First-principles data

Compound	Symmetry	Functional	Electron effective mass [electron masses]
CsMnBr3	P63/mmc	r2SCAN+U+rVV10	3.78
InScSi2O7	C2	DFT (LDA)	0.53